Calculated properties

Within r²SCAN+rVV10, C11H12OS2 in P-1 is found to have a unit cell volume (52 atoms) of 527.3 Å³.
Within DFT (PBEsol), Pt2AuTe3 in P-3m1 is found to have a unit cell volume (12 atoms) of 272.1 Å³ and a volume per atom of 22.68 Å³.
LiCuS in #216 was studied in SG4, where its conventional cell volume equals 164.0 Å³ and its number of formula units Z equals 4.
Within r²SCAN+rVV10, Ir$_{2}$OS$_{3}$ in #10 is found to have a volume of the unit cell (Z = 4) of 365.8 Å³.
FeTc$_{2}$O$_{8}$ in #12 was studied in r²SCAN+rVV10, where its unit cell volume (22 atoms) equals 312.0 Å³ and its volume per atom equals 14.18 Å³.
CaMn$_{2}$SbBi in #156 was studied in DFT-LDA, where its volume of the conventional unit cell equals 117.0 Å³ and its number of atoms in the cell equals 5.
Within rVV10, Pd2Se2IBr3 in Pm is found to have a cell volume V (8 atoms) of 209.7 Å³.
TiTaCo$_{4}$Ir$_{2}$ in #25 was studied in DFT-LDA (remark: doubtful), where its volume of the conventional unit cell equals 96.98 Å³ and its number of formula units Z equals 1.
Within PET-OMat-S (machine-learned potential), L10 CoPt in #123 is found to have a unit cell volume (Z = 1) of 26.89 Å³.
Within r2SCAN meta-GGA, Lu$_{2}$Ni$_{2}$Al in #71 is found to have a unit-cell volume (10 atoms) of 174.9 Å³ and a volume per atom of 17.49 Å³.
Within r²SCAN+rVV10, zincblende aluminum nitride is found to have a unit cell volume of 83.17 Å³ and a number of atoms in the cell of 8.
Within r²SCAN+rVV10, TeCl in #12 is found to have a unit cell volume (16 atoms) of 469.6 Å³.
Within r2SCAN meta-GGA, Au2HgSnSSe3 in Cm is found to have a unit cell volume of 433.8 Å³ and a number of formula units Z of 2.
PdGaS$_{3}$ in #44 was studied in r²SCAN+rVV10, where its unit-cell volume equals 434.6 Å³ and its number of atoms in the cell equals 20.
Within WC, LaAl$_{3}$ (lanthanum trialuminide) in #221 is found to have a volume of the unit cell (Z = 1) of 85.95 Å³.
Within r2SCAN meta-GGA, Cs$_{2}$La$_{2}$Bi$_{2}$S in #139 is found to have a unit-cell volume of 619.3 Å³, a number of atoms in the cell of 14 and a volume per atom of 44.23 Å³.